AuCuSn2 [P-6m2, #187] / MACE-MPA-0 (machine-learned potential) / volume of the unit cell (8 atoms): 172.8 Å³
Ba3PbSn2O9 [P-3m1, #164] / HSE03 / volume of the unit cell (Z = 1): 217.9 Å³ / volume per atom: 14.53 Å³
NaLiTa2O4 [P-3m1, #164] / r²SCAN / volume of the unit cell: 81.04 Å³ / number of atoms in the cell: 8
KRaBiO4 [I4mm, #107] / r²SCAN / volume of the unit cell (Z = 2): 248.4 Å³ / volume per atom: 17.74 Å³
Bi2InGaO6 [P-6m2, #187] / GGA-PBEsol / volume of the unit cell (10 atoms): 143.5 Å³ / volume per atom: 14.35 Å³
Be2HgZnTe4 [P3m1, #156] / GGA-PBEsol / volume of the unit cell: 211.8 Å³ / number of formula units Z: 1 / volume per atom: 26.47 Å³
Cu3Au-type Pt3Pb / rVV10 / volume of the unit cell (Z = 1): 73.37 Å³
Nb8Al2C3N3 [P-3m1, #164] / GGA-PBEsol / volume of the unit cell (Z = 1): 201.6 Å³ / volume per atom: 12.60 Å³
BaNbNiAs2 [I-4m2] / AM05 / volume of the unit cell (10 atoms): 214.4 Å³ / volume per atom: 21.44 Å³
InAl3Sb4 [R3m, #160] / SCAN+rVV10 / volume of the unit cell (hexagonal axes): 730.3 Å³ / number of atoms in the cell: 24
Ag3SO4F [P-43m, #215] / GGA-PBEsol / volume of the unit cell (Z = 1): 122.3 Å³
Os4Si3Ge [R3, #146] / HSE / volume of the unit cell (hexagonal axes): 327.0 Å³ / number of atoms in the cell: 24